Calculated properties

| Formula | Space group | Case | Functional | Remark | Result |
|---|---|---|---|---|---|
| CuAl2-type diiron boride | - | - | DFT (r2SCAN) | - | wavenumber of the lowest-lying optical phonon at the Brillouin zone centre (negative if imaginary) -145.3 cm^-1 |
| MgMoN2 | P63/mmc | - | DFT (r2SCAN) | - | thermal-expansion term (dE_g/dT)_TE at 300 K -0.02 meV/K; band gap shift due to zero-point lattice expansion -14 meV; lattice-expansion term of the band-gap renormalisation at 300 K -16 meV |
| HfI6V | P-31m, trigonal | - | PET-OMat-S+D3(BJ) (machine-learned potential) | not the ground state | cell volume per atom 35.7 Å³ per atom |
| AsNiTa2 | P21/m, monoclinic | +1% biaxial strain in the (100) plane | PBEsol+DMFT | - | largest paramagnetic-state d-shell local moment at long times 0.056 μ_B; largest instantaneous d-shell magnetic moment 1.032 μ_B; quasiparticle mass enhancement 1/Z 1.095 |
| Cu3Ag | Pmmm | - | DFT (r2SCAN) | - | interband part of Im ε(ω) at a photon energy of 3 eV 5.9; interband part of Im ε(ω) at a photon energy of 5 eV 5.4 |
| AlGe3Ni4Y2 | P-4m2, tetragonal | - | DFT-PBEsol | - | D(E) averaged from about 0.2 eV below to about 0.2 eV above E_F 0.609 states/eV per atom; polycrystalline shear modulus in the Voigt-Reuss-Hill approximation 56.28 GPa; Young's modulus (Voigt–Reuss–Hill average) 148.3 GPa; single-crystal elastic constant C11 217.1 GPa; single-crystal elastic constant C12 67.93 GPa; single-crystal elastic constant C13 114.2 GPa |
| CsO6TlV2 | C2/c, monoclinic | - | r2SCAN shifted to the HSE06 gap | - | long-wavelength limit of the optical refractive index n_∞ 1.95; electronic part of the relative permittivity (ε_el) 3.82; RI at 589 nm 2.02; long-wavelength Δn 0.152; birefringence (λ = 589 nm) 0.166; Abbe value 21 |
| C6H6Cl2KNO3S | P21/c, monoclinic | - | r2SCAN+rVV10 | - | formation energy relative to the convex hull 356 meV per atom; cohesive energy of the solid 4.46 eV atom⁻¹; mass density 1.91 g/cm^3 |
| F7Na3Pb | Cm, monoclinic | - | DFT (r2SCAN) | - | cell volume per atom 14.0 Å³ per atom |
| MoO6V3 | R3, rhombohedral | - | DFT (r2SCAN) | doubtful | D(E) averaged from about 0.2 eV below to about 0.2 eV above E_F 0.479 states/eV per atom; DOS spin polarization near E_F 96.94 %; max. atomic spin moment m_s 1.565 μ_B |
| O8P2PtSr | C2/m, monoclinic | - | DFT (r2SCAN) | - | formation energy relative to the convex hull 0.0 meV per atom; cohesive energy of the solid 5.29 eV atom⁻¹; mass density 5.14 g/cm^3; formation enthalpy with spin-orbit coupling -2.218 eV atom⁻¹ |
| Ca2GaZn | P4/mmm, tetragonal | - | DFT (r2SCAN) | - | interband part of Im ε(ω) at a photon energy of 0.5 eV 155; interband part of Im ε(ω) at a photon energy of 0.75 eV 37; interband part of Im ε(ω) at a photon energy of 1 eV 14; interband part of Im ε(ω) at a photon energy of 1.25 eV 9.8; interband part of Im ε(ω) at a photon energy of 1.5 eV 11; interband part of Im ε(ω) at a photon energy of 2 eV 11 |